Calculated properties

According to PBEsol+DMFT, Co2NiSi3P6 (space group C2) (at 4 GPa) has a linear specific heat coefficient γ of 17.47 mJ/(mol K²).
According to PBEsol+DMFT, Ti2ZnGa3 (space group R-3m) has a linear specific heat coefficient γ of 10.644 mJ/(mol K²).
According to PBEsol+DMFT, MnGaSi (space group I4/mmm) (-2% isotropic strain within the (001) plane) has a linear specific heat coefficient γ of 6.060 mJ/(mol K²).
According to r2SCAN meta-GGA, LaPd2SnBi (space group P4/nmm) has an energy above hull (E_hull) of 61 meV/atom, an energy of cohesion of 4.34 eV/atom, an electronic density of states at the Fermi level N(E_F) of 0.39 per eV per atom, a Sommerfeld parameter γ from the bare DOS at E_F of 4.60 mJ/(mol K²), a volumetric mass density of 9.56 g cm⁻³ and a DFT+SOC formation energy of -0.774 eV/atom.
According to r2SCAN meta-GGA, HfTiBi (space group Pnma) has an energy above hull (E_hull) of 28 meV/atom, an energy of cohesion of 4.64 eV/atom, an electronic density of states at the Fermi level N(E_F) of 0.54 per eV per atom, a Sommerfeld parameter γ from the bare DOS at E_F of 3.81 mJ/(mol K²), a volumetric mass density of 11.21 g cm⁻³ and a DFT+SOC formation energy of -0.170 eV/atom.
According to r2SCAN meta-GGA, PtGa2 alloyed with Zn at 3 of 14 Ga positions has a volumetric change from elements to compound of 0.749 %, a formation energy relative to the pure elements of -0.596 eV/atom and an energy with respect to the most stable combination of other phases of 0.0044 eV/atom.
According to r2SCAN meta-GGA, Ni6CuZn (space group P-6m2) has an energy above hull (E_hull) of 49 meV/atom, an energy of cohesion of 4.17 eV/atom, an electronic density of states at the Fermi level N(E_F) of 0.71 per eV per atom, a Sommerfeld parameter γ from the bare DOS at E_F of 13.36 mJ/(mol K²) and a volumetric mass density of 9.19 g cm⁻³.
At the r2SCAN meta-GGA level, FeCoGa2 (space group P4/mmm) shows an energy above hull (E_hull) of 128 meV/atom, an energy of cohesion of 3.83 eV/atom, an electronic density of states at the Fermi level N(E_F) of 0.34 per eV per atom, a Sommerfeld parameter γ from the bare DOS at E_F of 3.24 mJ/(mol K²) and a volumetric mass density of 8.75 g cm⁻³.
According to PBEsol+DMFT, ScTiAu2 (space group P4/mmm) has a linear specific heat coefficient γ of 23.528 mJ/(mol K²).
According to PBEsol+DMFT, Sc2CoAl (space group P4/mmm) has a linear specific heat coefficient γ of 10.784 mJ/(mol K²).
At the PBEsol+DMFT level, Y2Fe17 (space group R-3m) shows a linear specific heat coefficient γ of 306.3 mJ/(mol K²).
According to PBEsol+DMFT, Ni3C (space group P6322) (+0.75% biaxial strain in the (10-10) plane) has a linear specific heat coefficient γ of 7.468 mJ/(mol K²).
According to r2SCAN meta-GGA, AgBS2 (space group R3c) has a phonon contribution to the entropy (T = 50 K) of 25.2 J/(mol K), a phonon contribution to the entropy (T = 100 K) of 52.0 J/(mol K), a phonon contribution to the entropy (T = 200 K) of 92.4 J/(mol K), a phonon contribution to the entropy (T = 298 K) of 121.6 J/(mol K), a phonon contribution to the entropy (T = 600 K) of 182.0 J/(mol K) and a phonon contribution to the entropy (T = 1000 K) of 230.4 J/(mol K).
According to PBEsol+DMFT, Zr3MoCN3 (space group Amm2) has a linear specific heat coefficient γ of 7.816 mJ/(mol K²).
According to r2SCAN+rVV10, MnFeSe2 (space group P-4m2) has a constant-volume heat capacity (Cv, 50 K) of 30.8 J/(mol K), a constant-volume heat capacity (Cv, 100 K) of 63.6 J/(mol K), a constant-volume heat capacity (Cv, 200 K) of 87.6 J/(mol K), a constant-volume heat capacity (Cv, 298 K) of 94.0 J/(mol K), a constant-volume heat capacity (Cv, 600 K) of 98.4 J/(mol K) and a constant-volume heat capacity (Cv, 1000 K) of 99.2 J/(mol K).
At the DFT (PBEsol) level, CaIn2P2 (space group R-3m) shows a lowest optical phonon frequency at Γ (imaginary shown as negative) of 63.88 1/cm, an isotropically averaged linear thermal expansion coefficient (TEC) at 300 K of 10.35 ppm/K, a linear thermal expansivity normal to the c-axis at 300 K of 9.269 ppm/K, a linear expansion coefficient α_∥c at 300 K of 12.52 ppm/K, a Grüneisen parameter at 300 K of 1.154 and a C_p(300 K) of 117.15 J/(mol K).